revTPSS run on cubic Laves phase Al2Y finished: unit-cell volume = 480.0 Å³, number of atoms in the cell = 24
GGA-PBEsol run on PdAs2 in C2/c finished: unit-cell volume (Z = 4) = 231.8 Å³
r2SCAN meta-GGA run on AlAsSZn in #25 finished: unit cell volume = 84.88 Å³, number of formula units Z = 1
r2SCAN meta-GGA run on Ni4Sn in #166 finished: cell volume (hexagonal axes, Z = 3) = 197.9 Å³, volume per atom = 13.19 Å³
HSE06 hybrid DFT run on CoLaO3 in #6 finished: cell volume V = 137.9 Å³, number of atoms in the cell = 10, volume per atom = 13.79 Å³
r2SCAN meta-GGA run on Ba2AlTaS6 in R-3m finished: conventional cell volume (hexagonal axes, 60 atoms) = 1384 Å³, volume per atom = 23.06 Å³
r2SCAN+U run on CoF8Ge in #14 finished: unit cell volume (20 atoms) = 244.0 Å³, volume per atom = 12.20 Å³
PET-OMat-S (machine-learned potential) run on BiErZr in #129 finished: volume of the conventional unit cell = 159.2 Å³, number of atoms in the cell = 6
r2SCAN meta-GGA run on Tm3Ir in Pnma finished: cell volume = 402.7 Å³, number of atoms in the cell = 16
GGA-PBEsol run on HfSnZr in #129 finished: volume of the unit cell (6 atoms) = 132.0 Å³
SevenNet-0 (machine-learned potential) run on Ag2GeS4Zn in #121 finished: unit cell volume (16 atoms) = 354.1 Å³, volume per atom = 22.13 Å³
PET-MAD-S 1.6 (machine-learned potential) run on PtPd2In in P4/mmm finished: volume of the conventional unit cell = 64.11 Å³, number of formula units Z = 1
r2SCAN meta-GGA run on LaMoO6Sb in #2 finished: cell volume = 519.5 Å³, number of formula units Z = 4
r2SCAN meta-GGA run on Cu2PbSe2Te in #44 finished: volume of the unit cell = 311.6 Å³, number of atoms in the cell = 12
r2SCAN+rVV10 run on BeCu2GeSe4 in #121 finished: volume of the conventional unit cell (16 atoms) = 321.1 Å³
r2SCAN meta-GGA run on NaTaWS4 in Pmmn finished: cell volume V = 548.5 Å³, number of atoms in the cell = 28, volume per atom = 19.59 Å³